SevenNet-l3i5 (machine-learned potential) run on Sr2HfTiN4 in No. 12 finished: cell volume V = 222.1 Å³, number of formula units Z = 2, volume per atom = 13.88 Å³
rVV10 run on Mo2SSe2Te in No. 156 finished: cell volume V = 130.6 Å³, number of atoms in the cell = 6
DFT-LDA run on CoPdSi4 in No. 123 finished: cell volume V = 82.59 Å³, number of formula units Z = 1, volume per atom = 13.77 Å³
DFT (r2SCAN) run on CaYLi2Ga2 in P-3m1 finished: cell volume V = 134.9 Å³, number of formula units Z = 1
HSE06+D3(BJ) run on InSe in C2/m finished: cell volume V (Z = 4) = 226.6 Å³
SevenNet-l3i5 (machine-learned potential) run on Hf5Fe in C2/m finished: cell volume V (Z = 2) = 243.8 Å³, volume per atom = 20.32 Å³
CHGNet 0.3.0 (machine-learned potential) run on SrCaC2O6 in No. 26 finished: cell volume V = 256.9 Å³, number of formula units Z = 2
HISS run on EuZn in P4/mmm finished: cell volume V (2 atoms) = 56.84 Å³, volume per atom = 28.42 Å³
r2SCAN+rVV10 run on Fe2Ni4SeS3 in No. 8 finished: cell volume V (20 atoms) = 246.2 Å³
r2SCAN+D4 run on AuSb4Te7 in P-3m1 finished: cell volume V (Z = 1) = 374.6 Å³
r2SCAN+rVV10 run on MgTc2O8 in No. 164 finished: cell volume V (Z = 1) = 167.8 Å³
r2SCAN+rVV10 run on CeAgH2Br8 in P-1 finished: cell volume V (Z = 1) = 342.4 Å³